crystal & space group & theory & remark & net moment [μB/formula unit] \\
\hline
LaBiO$_3$ & #161 & r²SCAN+rVV10 & - & 0.00 \\
Ta$_7$Al & #229 & GGA-PBEsol & - & 0.00 \\
gamma′-tetrairon nitride & - & GGA-PBE & - & 9.91 \\
PtSiS & P213 & r²SCAN & - & 0.00 \\
EuThTe$_6$ & #38 & r²SCAN+rVV10 & - & 6.6 \\
Zr2Ir3PtCu2 & Cmmm & r²SCAN & - & 0.00 \\
BaCeAlS$_4$ & #11 & r²SCAN+rVV10 & - & 0.00 \\
triiron aluminide & #139 & GAM & - & 7.15 \\
barium metasilicate & #14 & r²SCAN+rVV10 & - & 0.00 \\
KMn4Sb2As & P4/mmm & GGA-PBE & - & 0.00 \\
CaBe$_{11}$Se$_{12}$ & #162 & HSE & - & 0.00 \\
UNiBe & Pnma & r²SCAN & - & 0.00 \\
KBiSe$_2$ & #166 & r²SCAN+rVV10 & - & 0.00 \\
VMn3Te8 & R-3m & BEEF-vdW & - & 10.37 \\
MgV$_2$O$_3$ & #193 & r²SCAN+U & - & 0.00 \\
Ti$_5$TaFe$_6$ & #71 & v2-sregTM & - & 0.29 \\
LiMgIn & P3m1 & r²SCAN & - & 0.00 \\
SrSi8As3 & C2/m & r²SCAN & - & 0.00 \\
Co$_2$PtNi$_9$ & #123 & GGA-PBE & another spin order may be lower & 9.31 \\
Zn2GeO4 & P4122 & r²SCAN & - & 0.00 \\
ScTiNbB$_6$ & #187 & r²SCAN & - & 0.00 \\
CoGe & P-3m1 & GGA-PBEsol & another spin order may be lower & 1.41 \\
KLa2NbO6 & P21/c & HSE & - & 0.00 \\
CsPt$_3$Tl$_5$ & #191 & r²SCAN & - & 0.00 \\